Simulation summary

Formula; Space group; Theory; Remark; Anodic limit vs. Li [V]; Reduction potential vs. Li [V]; Voltage window width ΔV (vs. Li) [V]
monoclinic NbTaLi6O8; P2; r²SCAN; the crystal is unstable; 3.44; 1.07; 2.38